Computed values

| Formula | Symmetry | Functional | Remark | Result |
|---|---|---|---|---|
| Sr<sub>2</sub>Pt<sub>3</sub>LiSb<sub>4</sub> | #115 | DFT (PBEsol) | - | unit cell volume 230.7 Å³; number of atoms in the cell 10; volume per atom 23.07 Å³ |
| ZrRuAl<sub>2</sub> | #216 | DFT (PBEsol) | - | unit cell volume (Z = 4) 250.5 Å³; volume per atom 15.65 Å³ |
| C<sub>5</sub>Si | #156 | Tersoff (force field) | doubtful: it relaxed to a cell whose proportions differ from the given one's by over 8% | unit cell volume (6 atoms) 50.26 Å³ |
| ordered W<sub>0.8</sub>Mo<sub>0.2</sub> | #166 | DFT (PBE) | - | unit cell volume (hexagonal axes, 15 atoms) 240.1 Å³ |
| Ca<sub>2</sub>Mg<sub>3</sub>Zn | #194 | DFT (r2SCAN) | - | unit cell volume 308.2 Å³; number of formula units Z 2 |
| ZrSi<sub>4</sub>C<sub>5</sub> | #156 | optB88-vdW | - | unit cell volume 115.8 Å³; number of atoms in the cell 10; volume per atom 11.58 Å³ |
| Ta<sub>2</sub>WMoC<sub>4</sub> | #156 | DFT (r2SCAN) | - | unit cell volume 88.12 Å³; number of formula units Z 1 |
| NaCu<sub>2</sub>GeSe<sub>4</sub> | #121 | r2SCAN+rVV10 | - | unit cell volume 363.5 Å³; number of atoms in the cell 16 |
| Au2ZnSiTe4 | I-4 | DFT (PBEsol) | - | unit cell volume 457.2 Å³; number of formula units Z 2 |
| Y2ZrO5 | Cmc21 | DFT (r2SCAN) | - | unit cell volume (Z = 4) 500.8 Å³ |
| ZrF<sub>4</sub> (zirconium(IV) fluoride) | #2 | DFT (r2SCAN) | - | unit cell volume (Z = 2) 124.1 Å³; volume per atom 12.41 Å³ |
| MgAt<sub>2</sub> | #164 | HSE06+D3 | - | unit cell volume (3 atoms) 114.3 Å³ |
| YSc2InN4 | P4/mmm | DFT (PBEsol) | - | unit cell volume 99.04 Å³; number of formula units Z 1; volume per atom 12.38 Å³ |
| GaAs (gallium monoarsenide) | - | DFT (PBE) | - | unit cell volume (Z = 4) 192.0 Å³; volume per atom 24.00 Å³ |
| In2GaAl2P5 | R3m | GFN1-xTB (tight binding) | - | unit cell volume (hexagonal axes, 30 atoms) 704.0 Å³ |
| Mg<sub>4</sub>La<sub>2</sub>PtCu | #38 | DFT (LDA) | - | unit cell volume 350.6 Å³; number of formula units Z 2 |